DFT results

Compound; Symmetry; Case; Method; Remark; Result; measured
Rb3UF7; Cm, #8; -; r²SCAN+U shifted to the HSE06 gap; -; "long-wavelength refractive index 1.44; high-frequency dielectric constant ε∞ 2.06; index of refraction at 589 nm 1.45; optical anisotropy Δn in the long-wavelength limit 0.007; Δn(589 nm) 0.008; Abbe's number 77"; Rb3UF7 (phase not stated): refractive index 1.438
Rb2CuVCl6; P-3m1, #164; -; r²SCAN+U+rVV10; -; "Rb-site Vzz 1.24 ×10²¹ V/m²; rubidium electric field gradient (EFG) asymmetry parameter 0.00; magnitude of the Rb quadrupole coupling constant 3.99 MHz; max. NQR freq. (Rb) 1.99 MHz; Cu-site Vzz 6.86 ×10²¹ V/m²; copper electric field gradient (EFG) asymmetry parameter 0.00"; -
UIrSn; P-62m; -; r²SCAN; -; D_calc 14.2 g/cm3; -
CaSeO4; I41/a; at 300 K; r²SCAN; -; "wavenumber below which vibrational modes carry 50% of the heat current 88 1/cm; wavenumber below which vibrational modes carry 90% of the heat current 194 1/cm"; -
NbCo2; Fd-3m, #227; -; LDA; -; density of states within about 0.4 eV of the Fermi energy 1.511 states/eV per atom; -
Pd9ZnBi2; P4/mmm, #123; -; r²SCAN; -; "magnitude of the Bi quadrupole coupling constant 34.2 MHz; max. NQR freq. (Bi) 5.70 MHz"; -
NbAu2; I4/mmm, #139; -; PET-OMAD-S (machine-learned potential); without LO-TO splitting; maximum zone-center phonon frequency (no LO-TO splitting) 202 1/cm; -
CdZn5Se6; P-4m2, #115; -; AM05; -; volume per atom 24.2 Å³ per atom; -
NiGaS2; I212121, #24; T/K = 300; r²SCAN; -; "percentage ratio of third-order to harmonic forces under classical thermal sampling 21; 100 × τ_4ph⁻¹/τ_total⁻¹ for heat-carrying modes 13; percentage of lattice thermal conductivity from wave-like tunnelling 3"; -
monolayer HfS2 on W(110); -; -; r²SCAN+rVV10; the sheet didn't stay whole; "work of separation without relaxation 2.384 J m-2; interfacial separation d_int 2.05 Å; contact work function 4.936 eV; vacuum-level shift ΔE_vac upon sheet adsorption -0.110 eV"; -
V2Ru3Pd3; Pmmm, #47; -; r²SCAN; -; "reflectance at 450 nm 73 %; reflectance at 550 nm 72 %; reflectance at 633 nm 72 %; reflectance at 650 nm 72 %"; -
Nb4Co3Ni3Al2; Pm, #6; -; HSE06; -; enthalpy of formation -0.12 eV atom⁻¹; -
CrZr6I12; R-3, #148; -; r²SCAN+rVV10; -; second-order elastic constant C15 -0.2 GPa; -
ZnBeSe2; Pna21, #33; -; r²SCAN; signs depend on the cell's orientation; "ionic Pockels tensor component r33^ion -0.34 pm/V; ionic Pockels tensor component r23^ion -0.05 pm/V; ionic Pockels tensor component r42^ion 0.05 pm/V; ionic Pockels tensor component r51^ion 0.00 pm/V; ionic Pockels tensor component r13^ion 0.12 pm/V"; -
Co3Ni7; C2/m, #12; -; r²SCAN; -; "mean Bader basin volume V_Bader of Co 10.3 Å^3; mean Bader basin volume V_Bader of Ni 10.7 Å^3"; -
Nb2O5; C2/m, #12; +1.6% strain applied along the [100] axis; r²SCAN; -; mean lateral strain ε_lat -0.057 %; -